Calculated properties

We ran DFT-r2SCAN on narsarsukite (TiNa₂Si₄O₁₁) and found that its band-gap shift per unit pressure is 49.1 meV/GPa, its computed band gap volume deformation potential is -3.10 eV, its computed rate of change of the minimum vertical gap with the natural logarithm of volume is -3.10 eV and its bulk modulus B is 63.1 GPa.
When Te_{Hf} in non-crystalline hafnium-oxygen (33.3 at.% Hf and 66.7 at.% O) is calculated with DFT-HSE06 (remark: this method missed its lab check; a learned potential made the glass; only 2 of 6 sites gave a value), the σ[ε_vert(0→-1) − E_VBM] over sites is 0.13 eV.
We ran DFT-r2SCAN on Zr₈C₅N₃ (R3̄m, No. 166) and found that its shortest Zr–C distance is 2.32 Å and its shortest Zr–N distance is 2.34 Å.
We ran DFT-HSE06 on ordered Cd₀.₈Zn₀.₂S₀.₂Te₀.₈ (R3m, No. 160) and found that its computed band-gap energy is 1.17 eV.
When the N_{O}–V_{O} pair in cubic scandium oxide is calculated with DFT-HSE06 (remark: N_O–v_O(+6) may not be converged; shallow levels aren't counted), the q_max (most positive stable charge) is 6 e.
When Ba2MgTeO6 (Fm-3m) is calculated with DFT-r2SCAN, the wavenumber of the most intense Raman band is 717 cm⁻¹, the percent of the area under the Raman spectrum due to the strongest band is 67, the scattering efficiency of the strongest Raman line is 270 ×10⁻⁹ per cm per sr, the Raman scattering efficiency dS/dΩ summed over all modes is 410 ×10⁻⁹ per cm per sr and the average electronic contribution to the dielectric constant is 3.75.
When zinc-blende copper(I) bromide (external pressure of 0.5 GPa) is calculated with DD-r2SCANH, the computed band-gap energy is 1.72 eV. As measured, CuBr (F-43m) at ambient pressure has a band gap of 3.08 eV (direct).
We ran r2SCAN+D3 on beta1-trinickel silicide and found that its volume is 10.2 Å³/atom.
We ran DFT-HSE06 on K2Er2B2TeO10 (P21/c) (remark: 4f levels left out) and found that its computed band-gap energy is 5.09 eV.
We ran DFT-r2SCAN on Y3Ag4Ge2Si2 (Immm) and found that its interband part of Im ε(ω) at a photon energy of 0.5 eV is 38, its interband part of Im ε(ω) at a photon energy of 0.75 eV is 19, its interband part of Im ε(ω) at a photon energy of 1 eV is 14, its interband part of Im ε(ω) at a photon energy of 1.25 eV is 15, its interband part of Im ε(ω) at a photon energy of 1.5 eV is 16 and its interband part of Im ε(ω) at a photon energy of 2 eV is 18.
When SrSc5Al3 (P63/mcm) is calculated with DFT-r2SCAN, the magnitude of the Al quadrupole coupling constant is 3.90 MHz and the highest-frequency Al NQR line is 1.07 MHz.
When rock-salt gallium nitride (Fm3̄m, No. 225) (uniaxial [001] strain of +2%) is calculated with PET-OMAD-S (machine-learned potential), the energy difference ΔE with respect to the unstrained lattice is 2.684 meV atom⁻¹ and the axial stress under uniaxial loading (tensile positive) is 4.415 GPa.
We ran DFT-HSE06 on Ag₂Mn₃P₄O₁₄ (P1̄, No. 2) and found that its largest sphere-integrated Mn moment magnitude is 4.29 μB.
When Yb3TaO6 (C2/m) is calculated with DFT-r2SCAN, the bare plasma frequency ωpl is 0.38 eV, the Fermi velocity vF (rms) is 0.22 ×10⁵ m/s, the resistivity–mean free path product (ρλ) is 84.8 ×10⁻¹⁶ Ω m², the lowest Drude plasma frequency is 0.27 eV, the maximum plasma frequency is 0.51 eV and the resistivity × MFP along the best axis is 51.9 ×10⁻¹⁶ Ω m².
We ran DFT-PBEsol on ordered TaSi₀.₅Ge₀.₅ (Cmmm, No. 65) and found that its transverse acoustic velocity vT in polycrystalline form is 2.613 km s⁻¹ and its θD^el is 345.6 K.
We ran DFT-r2SCAN on Ba2BiTaO6 (R-3) and found that its frequency of the highest phonon mode is 776 cm⁻¹, its average phonon frequency is 245 cm⁻¹, its Debye temperature from the mean phonon frequency is 471 K, its maximum phonon gap width Δω_max is 78 cm⁻¹, its vibrational energy at 0 K is 45.6 meV atom⁻¹ and its constant-volume specific heat capacity at 298 K is 0.282 J g⁻¹ K⁻¹.